First-principles data

According to r2SCAN, Ho2CuS (space group Cmcm) has a mean atomic volume of 20.9 A^3/atom.

At the r2SCAN level, Ti$_2$AgC (space group Cmcm, #63) shows a total magnetic moment per atom of 0.00 μB per atom.

According to r²SCAN+D3(BJ), Zr$_3$SnS$_8$ (space group Cm, #8) has a mean atomic volume of 23.0 A^3/atom.

At the SG4 level, LiHg$_2$TlS$_4$ (space group I-42m, #121) shows an E$_{form}$ of -0.35 eV per atom.

At the HSE06 level, KReBr6 (space group C2/c) shows a theoretical band-gap energy of 0.41 eV.

At the r2SCAN level, Cu_i at the InAs/GaSb(001) heterointerface (at a coverage of 1.33 × 10¹⁴ atoms cm⁻²) shows a segregation energy from bulk GaSb of -0.12 eV, a segregation energy from bulk InAs of 0.01 eV and an impurity transfer energy from bulk GaSb to bulk InAs of -0.13 eV.

According to HSE06, C on O's site next to C on O's site in monoclinic HfO2 (space group P21/c) (remark: C_O–C_O(+6) may not be converged; a level of C_O–C_O may be missing) has a metastable (+6/+7) defect level above the top of the valence band of 0.02 eV, a metastable (+6/+7) defect level below the bottom of the conduction band of 5.66 eV, a metastable (+5/+6) defect level above the top of the valence band of 2.93 eV and a metastable (+5/+6) defect level below the bottom of the conduction band of 2.75 eV.

According to HSE06, a neutral native Ag interstitial (Ag$_{i}$) in Ag$_{14}$GaSn (space group Amm2, #38) (32-atom supercell, elemental reference states) (remark: doubtful: it includes the strain energy of another functional's geometry) has a defect formation energy of 2.16 eV.